DFT results

r2SCAN+rVV10 run on Mg2Hg8SeS9 [P-4m2, No. 115] finished: conventional cell volume = 505.4 Å³, number of formula units Z = 1, volume per atom = 25.27 Å³
r2SCAN run on ZrNi2Rh [P4/mmm, No. 123] finished: volume of the conventional unit cell (4 atoms) = 54.76 Å³
r2SCAN run on LiLaAl [Pnma] finished: volume of the unit cell (12 atoms) = 291.0 Å³
r2SCAN run on NaLi2O9 [Imm2] finished: unit-cell volume = 248.6 Å³, number of formula units Z = 2
PBE run on CoNi3Ge4 [Pm] finished: unit cell volume = 110.0 Å³, number of formula units Z = 1
r2SCAN+D3(BJ) run on GaAlSeS [P3m1] finished: volume of the unit cell (4 atoms) = 92.66 Å³
AM05 run on Ti4InC2O [P-6m2, No. 187] finished: volume of the conventional unit cell = 97.25 Å³, number of formula units Z = 1, volume per atom = 12.16 Å³
r2SCAN+rVV10 run on cubic perovskite cesium calcium chloride finished: unit cell volume (Z = 1) = 154.6 Å³, volume per atom = 30.92 Å³